DFT results

compound, symmetry, method, remark, total magnetic moment [μB/formula unit]
Fe2GeSi, P-6m2, LDA, another spin order may be lower, 2.10
Sc5Co4Ge, P4/mmm, r²SCAN, another spin order may be lower, 1.64
lithium iron silicate, "P2_1, monoclinic", HSE, -, 0.00
Hg2CdZnPo4, "I-42m, tetragonal", r2SCAN+rVV10, -, 0.00
KDyO2, "R-3m, rhombohedral", r²SCAN, 4f moments left out, 0.00
ScVMnOs, "F-43m, cubic", r²SCAN, doubtful; another spin order may be lower, 1.54
NH4NiMoSe4, P1, r2SCAN+rVV10, -, 0.00
iron thioaluminate, "Fd-3m, cubic", r²SCAN, -, 0.00
molybdenum trichloride, "Pmmn, orthorhombic", r2SCAN+rVV10, -, 0.00
Sc2CO, P63/mmc, r²SCAN, -, 0.00
CoNbO4, "C2/m, monoclinic", r2SCAN+U, -, 0.00
nickel niobate, "P4_2/mnm, tetragonal", N12, other calculations of this phase find no net moment, 2.00
Rb8Ag2WS8, "C2, monoclinic", r²SCAN, -, 0.00
Ni3SiC, "Cmcm, orthorhombic", GGA-PBE, -, 0.00
CsKCl2, "Fm-3m, cubic", r2SCAN0, -, 0.00
LaAgRuO4, "P2_1/c, monoclinic", r²SCAN, -, 0.00
MnCoZn2, "I4/mmm, tetragonal", r²SCAN, other calculations of this phase find no net moment, 5.02
La2CoSb4, P-4m2, r²SCAN, -, 0.00
PdNiF6, "R-3, rhombohedral", revTPSS, -, 2.0
CsVI3, "P6_3/mmc, hexagonal", r²SCAN, other calculations of this phase find no net moment, 3.0
CuAl2O4, Fd-3m, GGA-PBEsol, -, 1.00
PtAl3, "Pnma, orthorhombic", r²SCAN, -, 0.00
ScTi3CoPd11, "Amm2, orthorhombic", r²SCAN, the magnetic order is undecided, 1.41
Rb2VIBr5, "Imm2, orthorhombic", r2SCAN+U+rVV10, -, 1.00